DFT results

r²SCAN gives hauerite (manganese disulfide) (space group Pa-3) a Curie Weiss temperature of -623 K. As measured, it has a Curie-Weiss temperature of -590 K.